Simulation summary

crystal, space group, theory, result
Mg7Au2, P-3m1, r2SCAN meta-GGA, E_hull 75 meV per atom; cohesive energy 2.40 eV atom⁻¹; Fermi-level density of states 0.28 per eV per atom; Sommerfeld constant without mass enhancement 5.94 mJ/(mol K²); mass density 5.24 g/cc; DFT+SOC formation energy -0.322 eV atom⁻¹
KPu2Br8, P-1, r2SCAN+rVV10, E_hull 32 meV per atom; cohesive energy 3.61 eV atom⁻¹; Fermi-level density of states 0.63 per eV per atom; Sommerfeld constant without mass enhancement 16.3 mJ/(mol K²); mass density 5.05 g/cc; DFT+SOC formation energy -1.772 eV atom⁻¹
NiPdPtIn, F-43m, r2SCAN meta-GGA, E_hull 108 meV per atom; cohesive energy 4.52 eV atom⁻¹; Fermi-level density of states 0.61 per eV per atom; Sommerfeld constant without mass enhancement 5.76 mJ/(mol K²); mass density 12.97 g/cc; DFT+SOC formation energy -0.294 eV atom⁻¹
Cs2LiEuI6, Fm-3m, r2SCAN+rVV10, E_hull 13 meV per atom; cohesive energy 3.00 eV atom⁻¹; Fermi-level density of states 0.66 per eV per atom; Sommerfeld constant without mass enhancement 15.5 mJ/(mol K²); mass density 4.61 g/cc; DFT+SOC formation energy -1.562 eV atom⁻¹
Pt5Ga3, Cmmm, r2SCAN meta-GGA, E_hull 23 meV per atom; cohesive energy 5.20 eV atom⁻¹; Fermi-level density of states 0.31 per eV per atom; Sommerfeld constant without mass enhancement 5.92 mJ/(mol K²); mass density 16.54 g/cc; DFT+SOC formation energy -0.549 eV atom⁻¹
Ir2CrAl, I4/mmm, r2SCAN meta-GGA, E_hull 23 meV per atom; cohesive energy 5.95 eV atom⁻¹; Fermi-level density of states 0.40 per eV per atom; Sommerfeld constant without mass enhancement 3.76 mJ/(mol K²); mass density 14.1 g/cc; DFT+SOC formation energy -0.603 eV atom⁻¹
ZrIn3, I4/mmm, r2SCAN meta-GGA, E_hull 0.0 meV per atom; cohesive energy 3.55 eV atom⁻¹; Fermi-level density of states 0.28 per eV per atom; Sommerfeld constant without mass enhancement 2.64 mJ/(mol K²); mass density 8.12 g/cc
K4MgCdSn2, P-6m2, r2SCAN meta-GGA, E_hull 23 meV per atom; cohesive energy 1.84 eV atom⁻¹; Fermi-level density of states 0.012 per eV per atom; Sommerfeld constant without mass enhancement 0.24 mJ/(mol K²); mass density 3.04 g/cc; DFT+SOC formation energy -0.249 eV atom⁻¹